DFT (r2SCAN) gives PtRuHfSi2 (#119) a conventional cell volume of 153.8 Å³, a number of formula units Z of 2 and a volume per atom of 15.38 Å³.

optB88-vdW gives TaPt8 (I4/mmm) a conventional cell volume (Z = 2) of 285.2 Å³.